First-principles data

TiPt2CuAl2 [P2/m], (110) surface, 11.3 Å film
functional: HSEsol
calculated Eg: 0.0 eV

Ag2GeHgS4 [I-42m]
functional: r²SCAN
principal EFG component Vzz at the Ag site: -4.75 ×10²¹ V/m²
ηQ(Ag): 0.00
ηQ(Ge): 0.00

CsTeTl [C2/m]
functional: r²SCAN+rVV10
energy above the hull (EAH): 52 meV per atom
E_coh: 2.68 eV atom⁻¹
crystallographic density Dx: 5.57 g/cm³
formation energy with SOC: -0.783 eV atom⁻¹

Cl3CuRb2 [I4/mmm]
functional: r²SCAN
formation energy: -1.5 eV atom⁻¹

Ru4Ti3V [Pmmm]
functional: r²SCAN
Ti 3d partial density of states at the Fermi level per eV per Ti atom: 0.20
V 3d partial density of states at the Fermi level per eV per V atom: 1.04
Ru 4d partial density of states at the Fermi level per eV per Ru atom: 0.19

Be3Pd2Rh [P4/mmm]
functional: r²SCAN
bulk modulus: 197 GPa

K2Te3 [Pnma]
functional: r²SCAN+rVV10
principal EFG component Vzz at the K site: 1.03 ×10²¹ V/m²
ηQ(K): 0.44
absolute value of the nuclear quadrupole coupling constant of potassium: 1.50 MHz
maximum potassium nuclear quadrupole resonance (NQR) frequency: 0.775 MHz

CmBO3 [Pnma]
functional: r²SCAN
formation energy: -3.2 eV atom⁻¹

ThSiO4 [P21/c], holes
functional: HSE06 + spin-orbit coupling
thermoelectric power at 300 K and a carrier density of 1e+18 cm⁻³: 628 uV/K
thermoelectric power at 300 K and a carrier density of 1e+19 cm⁻³: 430 uV/K
thermoelectric power at 300 K and a carrier density of 1e+20 cm⁻³: 237 uV/K
thermoelectric power at 300 K and a carrier density of 1e+21 cm⁻³: 75 uV/K

P63/mmc Ti(0001) on Pnma Ni2Si(100)
functional: r²SCAN+rVV10
interface separation energy: 4.86 J/m²
minimum atom–atom distance between film and substrate: 2.31 angstrom
Φ(Ti) − Φ(Ni2Si): 0.103 eV

CaPtZn11 [C2/m]
functional: r²SCAN
400–700 nm absorption cross section per volume of a sphere in water in the small-particle limit: 14 μm²/μm³
700–1350 nm absorption cross section per volume of a sphere in water in the small-particle limit: 2.8 μm²/μm³

Pd1−xCox (x = 0.746) [Fm-3m], substitutionally disordered alloy
functional: r²SCAN
formation energy: 0.1 eV atom⁻¹

BaTiO3–KTaO3 heterointerface (substrate: KTaO3(001))
functional: a dielectric-dependent hybrid + spin-orbit coupling
valence band offset ΔEv (positive if lower in KTaO3): 0.364 eV
calculated bandgap of BaTiO3: 3.197 eV
calculated bandgap of KTaO3: 3.775 eV

As2Ba2Mg2O [P63/mmc]
functional: r²SCAN+rVV10
average Bader charge of Ba: 1.36 e
average Bader charge of Mg: 1.60 e
average Bader charge of As: -2.15 e
average Bader charge of O: -1.62 e

Cd3HgMg2S3Te3 [P31m]
functional: GGA-PBEsol
remark: doubtful: the gap is so narrow that the bands may be inverted
harmonic mean of the directional hole effective masses: 0.237 m0

zinc-blende GeSi, uniaxially strained by +2.4% along [001]
functional: LDA
softest optical mode frequency at q = 0 (negative if unstable): 405.9 1/cm

BaPt2GeSi [P4/nmm]
functional: r²SCAN
hyperbolic spectral bandwidth Δ(ħω): 0.00 eV
interband ε2 averaged over 800–2500 nm: 37

6H-Ba3CoO9Sb2, calculated at 300 K
functional: r²SCAN+U
50% thermal conductivity accumulation frequency: 68 1/cm
90% thermal conductivity accumulation frequency: 336 1/cm

AgLaO2 [R-3m], positive charge carriers (holes)
functional: r²SCAN + spin-orbit coupling
thermoelectric power at 300 K and a carrier density of 1e+18 cm⁻³: 758 uV/K
thermoelectric power at 300 K and a carrier density of 1e+19 cm⁻³: 560 uV/K
thermoelectric power at 300 K and a carrier density of 1e+20 cm⁻³: 364 uV/K
thermoelectric power at 300 K and a carrier density of 1e+21 cm⁻³: 184 uV/K

Im-3m Fe(100) on Fm-3m MgO(100)
functional: r²SCAN+rVV10
minimum atom–atom distance between film and substrate: 2.10 angstrom
dipole-induced potential shift at the interface: 1.88 eV

Ca2NSbSr [P4/mmm], positive charge carriers (holes)
functional: HSE06 + spin-orbit coupling
maximum power factor per unit relaxation time (PF/τ) for Seebeck magnitudes ≥ 100 μV/K at 600 K: 10 ×10¹⁰ W/(m K² s)
maximum power factor per unit relaxation time (PF/τ) for Seebeck magnitudes ≥ 100 μV/K at 900 K: 20 ×10¹⁰ W/(m K² s)

orthorhombic N2SnZn [Pna21]
functional: r²SCAN
formation energy: -0.1 eV atom⁻¹

CuNi2Pt2Ru3 [Fmmm]
functional: GGA-PBEsol
softest optical mode frequency at q = 0 (negative if unstable): 63.19 1/cm

RbCaF3(100)/tetragonal GeO2(100) interface
functional: r²SCAN+rVV10 with HSE06 band edges
valence band offset ΔEv (positive if lower in GeO2): -0.830 eV
conduction band offset ΔEc (positive if lower in GeO2): 4.14 eV

BiIn2Zn [R3m]
functional: r²SCAN+rVV10
absolute value of the nuclear quadrupole coupling constant of bismuth: 148 MHz
maximum bismuth nuclear quadrupole resonance (NQR) frequency: 24.6 MHz

Nd2O7Si2 [P21/c]
functional: r²SCAN
electron DOS mass mde: 2.9 m0
Nc at 300 K: 1.2e+20 per cm³
ΔE to next CB: 0.00 eV
effective mass of a hole (m*h): 3.7 m0
valence band DOS mass: 3.9 m0
effective density of states for holes at T = 300 K: 1.9e+20 per cm³

ScIn2AlO6 [R3]
functional: r²SCAN
phonon frequency ω of the mode with the highest Raman intensity: 209 1/cm
integrated intensity of the strongest Raman line as a percentage of the total: 17
scattering efficiency of the strongest Raman line: 48 ×10⁻⁹ per cm per sr
total Raman efficiency S_tot: 290 ×10⁻⁹ per cm per sr
mean ε∞: 4.14

BiCdCsTe3 [Cmcm]
functional: r²SCAN+rVV10
principal EFG component Vzz at the Cs site: 3.17 ×10²¹ V/m²
ηQ(Cs): 0.28
absolute value of the nuclear quadrupole coupling constant of cesium: 0.263 MHz
maximum cesium nuclear quadrupole resonance (NQR) frequency: 0.056 MHz
principal EFG component Vzz at the Bi site: 17.0 ×10²¹ V/m²
ηQ(Bi): 0.12

LaLu3O6 [Pmn21], (100)-plane biaxial strain: +2%, cell clamped out of plane
functional: GGA-PBEsol
softest optical mode frequency at q = 0 (negative if unstable): 40.79 1/cm
mean clamped-ion dielectric constant: 4.988
long-wavelength refractive index n∞ averaged over polarisation directions: 2.233

Sc2IrGa6 [Cmmm]
functional: r²SCAN
principal EFG component Vzz at the Sc site: -2.66 ×10²¹ V/m²
ηQ(Sc): 0.32
absolute value of the nuclear quadrupole coupling constant of scandium: 14.1 MHz
maximum scandium nuclear quadrupole resonance (NQR) frequency: 3.00 MHz

rhombohedral AlLaO3, La(3d5/2) photoemission peak
functional: HSE
electron binding energy with the valence band edge Ev taken as zero: 827.34 eV

K2Li14O14Pb3 [Immm]
functional: r²SCAN
formation energy: -1.8 eV atom⁻¹